[DFT (PBEsol)] InCu2Sn4 [R-3m, no. 166], +1% (11-20) biaxial strain: lowest optical phonon frequency at Γ (imaginary shown as negative) = 52.99 1/cm
[r²SCAN+rVV10] Y5Bi4Te [I4/m, no. 87] (remark: metallic, and in good metals electrons carry most of the heat): ratio of bulk modulus to shear modulus = 1.63, compressional wave velocity = 3.85 km/s, S-wave velocity V_S = 2.24 km/s, mean acoustic wave velocity = 2.48 km/s, T_D = 236 K, amorphous limit of the lattice thermal conductivity = 0.47 W/(m K)
[optPBE-vdW] Pd3Pt5B4 [Cm, no. 8]: DOS near E_F (about ±0.4 eV) = 0.276 states/eV per atom, ΔE_mix vs. Pnnm Pd2B and Pnnm Pt2B = -23.08 meV/atom
[r²SCAN+rVV10 on a learned potential's paths] Sr3Al2As4 [C2/c, no. 15], strontium vacancy hopping, ion charge: 2, path: the easiest that leads in all three directions: E_m (3D) = 1.93 eV
[r²SCAN+rVV10] P-3m1 TiSe2(0001) on Fm-3m AgBr(111): minimum interfacial distance = 2.60 Å, interface dipole barrier = -0.691 eV
[r²SCAN+rVV10] RbPbInCl4 [I4mm, no. 107]: shortest In–Cl bond length = 2.65 Å, shortest Pb–Cl bond length = 2.73 Å, shortest Rb–Cl bond length = 3.15 Å
[r2SCAN meta-GGA] W2GaC [P63/mmc], at 4.5 GPa: lowest optical phonon frequency at Γ (imaginary shown as negative) = 62.16 1/cm
[r2SCAN meta-GGA] K3Sr(BO3)2 [P-3m1, no. 164]: real part of the dielectric function at 633 nm = 1.8, imaginary part of the relative permittivity at 633 nm = 0.02